Computed values

We ran r²SCAN+U on LiNiO2 [C2/m] and found that its magnetic moment per atom is 0.00 Bohr magnetons per atom.

When Pr2O2BrCl [P4mm] is calculated with r²SCAN, the valence-band hole effective mass within the ab plane is 1.6 m_0 and the effective hole mass along the crystallographic c axis is 2.5 m_0.

We ran r²SCAN on Zn3MnVN4 [P1] and found that its E_f is -0.46 eV atom⁻¹.

We ran HSE on CuAu-ordered CuInTe2 [P-4m2] (remark: doubtful: it includes the strain energy of another functional's geometry) and found that its E − E(I-42d) is 1.88 meV/atom.

We ran r²SCAN on Ti5Si3O [P6_3/mcm] and found that its principal component of the electric field gradient at the silicon site is 4.00 ×10²¹ V/m², its Si quadrupolar asymmetry parameter ηQ is 0.79, its principal component of the electric field gradient at the oxygen site is -2.06 ×10²¹ V/m², its O quadrupolar asymmetry parameter ηQ is 0.00, its absolute value of the nuclear quadrupole coupling constant of oxygen is 1.27 MHz and its position of the highest-frequency peak in the oxygen NQR spectrum is 0.382 MHz.

When amorphous Si23B29N25H23 (mass density 1.845 g cm⁻³) is calculated with r²SCAN+rVV10 (remark: a learned potential made the glass), the Cahill-Pohl minimum thermal conductivity at 300 K is 1.3 W/(m·K), the Cahill-Pohl minimum thermal conductivity at high temperature is 1.7 W/(m·K), the longitudinal elastic wave speed is 7.39 km s⁻¹ and the shear sound velocity is 4.19 km s⁻¹.

When Rh2Ba8O [C2/m] is calculated with r²SCAN+rVV10, the monolayer total magnetic moment is 0.55 μB per formula unit, the single-layer thickness (outermost atoms, center to center) is 3.38 Å, the layer-to-layer distance in the crystal is 7.34 Å and the closest atomic contact between neighboring layers is 4.62 Å.

We ran r²SCAN on CuNi4La [P-6m2] and found that its plasma energy ħω_p is 3.35 eV, its RMS Fermi velocity is 2.89 ×10⁵ m/s, its bulk resistivity × electron mean free path is 15.0 ×10⁻¹⁶ Ω m², its lowest free-carrier plasma energy is 3.08 eV, its maximum Drude plasma frequency is 3.84 eV and its ρλ product along the best axis is 11.6 ×10⁻¹⁶ Ω m².

We ran r²SCAN with HSE06 band edges on MoSi on amorphous HfO2 (remark: a learned potential made the glass; doubtful) and found that its hole Schottky barrier is 3.826 eV.

We ran r²SCAN on SnRuMn2 [I-4m2] and found that its 3d orbital population per Mn atom (occupied states) is 5.6, its mean energy of the filled manganese 3d states measured from the Fermi level is -3.37 eV, its 4d orbital population per Ru atom (occupied states) is 7.6, its mean energy of the filled ruthenium 4d states measured from the Fermi level is -2.38 eV, its 5s orbital population per Sn atom (occupied states) is 1.4 and its mean energy of the filled tin 5s states measured from the Fermi level is -8.77 eV.

We ran HSEsol on Pb2Ca5SrBr16 [Cm] and found that its magnetic moment per atom is 0.00 Bohr magnetons per atom.

When Ag5GeTe6 [C2/m] is calculated with r²SCAN+rVV10, the Ag 4d PDOS at EF (states/eV/Ag atom) is 0.15, the Ge 4s PDOS at EF (states/eV/Ge atom) is 0.18, the Ge 4p PDOS at EF (states/eV/Ge atom) is 0.14, the Te 5s PDOS at EF (states/eV/Te atom) is 0.015 and the Te 5p PDOS at EF (states/eV/Te atom) is 0.73.